Calculated properties

Task: estimate the PBEsol result for BaAlCu2 (R3m).
Answer: formation energy from the elements -0.13 eV per atom